Formula	Space group	Functional	Reflectivity at 450 nm [%]	Reflectivity at 550 nm [%]	Reflectivity at 633 nm [%]	Reflectivity at 650 nm [%]
Y4MgZn2Al	R-3m, No. 166	r2SCAN	53	53	50	50
La2ScAlO	P4/mmm, No. 123	r2SCAN	57	53	52	51
Zr12In3Al	P4/mmm, No. 123	r2SCAN	54	57	55	55
BaAg6Ge2	P4/mmm, No. 123	r2SCAN	59	62	57	57
Ca3MgAg2	P4/mmm, No. 123	r2SCAN	60	59	66	67
Ga5Al	Cmmm	r2SCAN	94	94	93	93
Y2Ag2Ga3	Cmcm, No. 63	r2SCAN	46	48	49	50
SrCaPd2As2	P-3m1, No. 164	r2SCAN	39	45	37	34
Y3RhIn2Al3	P-62m	r2SCAN	45	47	54	53
Y4SiAsTe2	P2/m, No. 10	r²SCAN+rVV10	33	34	35	35
Y4ScAg	P4/mmm, No. 123	r2SCAN	49	48	49	49
Ni5Si3	Cmmm, No. 65	r2SCAN	44	49	51	51
ZrCoCuAl	F-43m, No. 216	r2SCAN	42	45	47	48
HfPdAu4	C2/m, No. 12	r2SCAN	47	51	54	54
Ti3Pd12Al	P4/mmm, No. 123	r2SCAN	60	66	68	67
Y6P2SeS3	C2/m, No. 12	r2SCAN	15	8	59	65
Ti4ZnAl11	P4mm	r2SCAN	51	57	57	57
Ca3Ga2Al4	C2/m, No. 12	r2SCAN	58	58	58	58
TaNb2Mn	P4/mmm, No. 123	r2SCAN	54	57	62	63
ScHf2Sb	Cmcm, No. 63	r2SCAN	44	42	48	48
NdMgSn	I4/mmm, No. 139	r2SCAN	43	44	44	44
SrNiAl4	Cmcm, No. 63	r2SCAN	59	58	62	62
La2RuAg	Fm-3m, No. 225	r2SCAN	51	57	56	56
Ta	P63/mmc, No. 194	r2SCAN	63	61	59	59
K3Ag2Cl7	I4/mmm, No. 139	r²SCAN+rVV10	1	8	28	31
TaNiIr	C2/m, No. 12	r2SCAN	53	52	54	55
CaRu6As4	P-6m2, No. 187	r2SCAN	49	47	53	53
CaYSi3	Cmcm, No. 63	r2SCAN	39	51	55	55
Pd2Au2Zn5	P-1, No. 2	r2SCAN	51	63	74	75
Ce2PbH2	I4/mmm, No. 139	r2SCAN	51	49	47	47
V3WRu2	P4/mmm, No. 123	r2SCAN	61	60	59	59
CoZnGe	P4/nmm	r2SCAN	49	41	42	44